First-principles data

a-Ge₃₅As₃₀Se₃₅ (at.%) was studied in r2SCAN+rVV10 (remark: a learned potential made the glass), where its mean Born charge of As equals -0.24 e, its mean Born charge of Ge equals 1.94 e and its mean Born charge of Se equals -1.80 e. Within r2SCAN+rVV10, amorphous Si56La36Al8 oxynitride with 15% N (remark: a learned potential made the glass) is found to have a mean Born charge of Al of 2.79 e, a mean Born charge of La of 4.02 e, a mean Born charge of N of -2.34 e, a mean Born charge of O of -2.03 e and a mean Born charge of Si of 3.18 e. a-In₁₃Ge₂₅Se₆₂ (at.%) was studied in r2SCAN+rVV10 (remark: a learned potential made the glass), where its mean Born charge of Ge equals 2.43 e, its mean Born charge of In equals 3.02 e and its mean Born charge of Se equals -1.63 e. a-ZrO₂–Al₂O₃ (94.7 mol% ZrO₂, 5.3 mol% Al₂O₃) was studied in r2SCAN+rVV10 (remark: a learned potential made the glass), where its mean Born charge of Al equals 3.06 e, its mean Born charge of O equals -2.51 e and its mean Born charge of Zr equals 5.12 e. a-ZrO₂–La₂O₃–Ta₂O₅ (80.2 mol% ZrO₂, 15 mol% La₂O₃, 4.8 mol% Ta₂O₅) was studied in r2SCAN+rVV10 (remark: a learned potential made the glass), where its mean Born charge of La equals 4.31 e, its mean Born charge of O equals -2.60 e, its mean Born charge of Ta equals 5.88 e and its mean Born charge of Zr equals 5.10 e. a-Si₀.₈₄Al₀.₁₆O₀.₆₁N₀.₈₇ was studied in r2SCAN+rVV10 (remark: a learned potential made the glass), where its mean Born charge of Al equals 2.80 e, its mean Born charge of N equals -2.28 e, its mean Born charge of O equals -1.94 e and its mean Born charge of Si equals 3.25 e.